First-principles data

When Ca$_3$Si$_2$P$_4$ (P2$_1$/c) is calculated with HSE06 with spin–orbit coupling, the undoped Seebeck coefficient (best conducting, 900 K) is -502 μV/K and the undoped Seebeck coefficient (second, 900 K) is -291 μV/K.

We ran r2SCAN on TiRhPtZn (I-4m2) and found that its reflectance (450 nm) is 50 %, its reflectance (550 nm) is 53 %, its reflectance (633 nm) is 54 % and its reflectance (650 nm) is 53 %.

We ran r2SCAN on Na$_3$AgMgTeO$_6$ (C2) and found that its bulk modulus is 91 GPa.

We ran r2SCAN+rVV10 on C8H40N4O16P4 (P21/c) and found that its mean electron mass is 0.98 electron masses.

We ran r2SCAN+rVV10 on a film of LiTl(111) on IrSi(101) and found that its work of separation is 1.97 J/m², its shortest distance across is 2.46 Å and its contact potential is -2.04 eV.

When Mg$_2$HfTiN$_4$ (P2/m) is calculated with r2SCAN with spin–orbit coupling (remark: The undoped crystal's own electrons and holes change the coefficient by 10 μV/K or more up to 10¹⁸ per cm³ at 900 K, and the second set's often at heavier doping and lower temperature too. Those values hang on the gap, and on giving electrons and holes the same relaxation time. r2SCAN usually makes a gap too narrow. HSE06 gives these bands a gap of 1.54 eV), the undoped carriers of each sign (600 K) is 1.3e+16 per cm³ and the undoped carriers of each sign (900 K) is 5.3e+17 per cm³.

When Pd$_{38}$Zn$_6$As (Amm2) is calculated with LDA, the density is 11.80 g/cm³, the energy above competing phases is 39 meV/atom and the states at Fermi level is 1.21 per eV per atom.

When Ba$_2$Co$_3$F$_{10}$ (C2/m) is calculated with r2SCAN+U, the energy above hull is 0.0 meV/atom and the density is 5.17 g/cm³.

When Nb$_2$Te (P4/nmm) is calculated with optB88-vdW, the density of states within about 0.4 eV of the Fermi level is 0.680 states/eV per atom.

We ran r2SCAN+rVV10 on Ga$_2$WN$_4$ (I-4) and found that its computed band gap is 1.94 eV.

We ran r2SCAN+rVV10 on a randomly mixed alloy of Ca$_{0.5}$Sr$_{1.5}$N (R-3m) and found that its mixing energy is 6.9 meV/atom, its interaction parameter is 0.055 eV per shared site, its density is 3.28 g/cm³ and its volume above Vegard's law is 0.4 %.

We ran BEEF-vdW on TiNb$_2$Ru$_3$ (P4/mmm) and found that its volume is 15.6 Å³ per atom.

When α-Ti$_2$Be$_{17}$ is calculated with r2SCAN, the elastic constant (C11) is 340 GPa, the elastic constant (C12) is 34.9 GPa, the elastic constant (C13) is 18.3 GPa, the elastic constant (C33) is 353 GPa, the elastic constant (C44) is 158 GPa and the elastic constant (C14) is -4.1 GPa.

We ran r2SCAN shifted to the HSE06 gap on BaHf$_4$(PO$_4$)$_6$ (R-3) and found that its onset of direct absorption at 1 per μm is 7.12 eV, its computed onset above band gap is 0.11 eV, its onset of direct absorption at 10 per μm is 7.33 eV, its direct absorption at 589 nm is 0.00 per μm and its efficiency of an ideal solar cell 0.5 μm thick by direct absorption is 0.0 %.

When the (0001) facet of GdAl$_2$Si$_2$ (P-3m1) (Al termination above Si) is calculated with r2SCAN, the surface energy is 0.89 J/m².

When rock-salt zirconium carbide (at 300 K) is calculated with r2SCAN, the frequency below which heat is carried (50%) is 165 cm-1 and the frequency below which heat is carried (90%) is 279 cm-1.

When HfPt$_9$Zn$_2$ (P4/mmm) is calculated with r2SCAN, the mean Bader charge (Hf) is 2.00 e, the mean Bader charge (Pt) is -0.40 e and the mean Bader charge (Zn) is 0.78 e.

When CeAcTaN$_4$ (Cmcm) is calculated with r2SCAN, the energy above hull is 53 meV/atom, the cohesive energy is 6.44 eV/atom, the density is 9.39 g/cm³ and the formation energy with spin-orbit coupling is -1.490 eV/atom.

We ran r2SCAN on Sc$_6$SbTe$_2$ (Pnma) and found that its elastic constant (C11) is 122 GPa, its elastic constant (C12) is 55.1 GPa, its elastic constant (C13) is 44.0 GPa, its elastic constant (C22) is 108 GPa, its elastic constant (C23) is 47.5 GPa and its elastic constant (C33) is 138 GPa.

When Ni$_8$Zn$_3$In$_3$Sn$_{10}$ (R3m) is calculated with r2SCAN, the volume is 18.7 Å³ per atom.

We ran r2SCAN on MgCdS$_2$ (R-3m) and found that its isochoric specific heat at 298 K is 0.462 J/(g K).

We ran r2SCAN+rVV10 on SrSn6Bi2 (C2/m) and found that its energy of formation is -0.17 eV per atom.

When rock-salt europium selenide is calculated with rVV10, the TO phonon at Γ is 140 cm⁻¹. In the lab, it shows a zone-centre TO phonon of 130 cm⁻¹ (cubic, 4.2 K, Raman scattering).

When CsAu3S2 (P-3m1) is calculated with r2SCAN+rVV10, the rms displacement along one axis at 298 K (Cs) is 0.184 Å, the rms displacement along one axis at 298 K (Au) is 0.171 Å and the rms displacement along one axis at 298 K (S) is 0.177 Å.